La2Ni4Sb3P (space group No. 115) was studied in r2SCAN, where its CIE 1976 lightness equals 75, its CIELAB a* equals -2, its yellowness (b*) equals 6 and its chroma C* equals 6.